Formula, Symmetry, Functional, Result
Ba₃LaLiO₈Te, #63, r2SCAN+rVV10, unit-cell volume (56 atoms) 859.0 Å³
cubic Cl₆Cs₂FeNa, -, PBEsol, unit cell volume 1080 Å³; number of formula units Z 4; volume per atom 27.00 Å³
Ge₂Sn, #44, PBE, unit cell volume (12 atoms) 333.7 Å³; volume per atom 27.81 Å³
TiCo2Be, Fm-3m, PET-OMat-S (machine-learned potential), unit cell volume (16 atoms) 174.1 Å³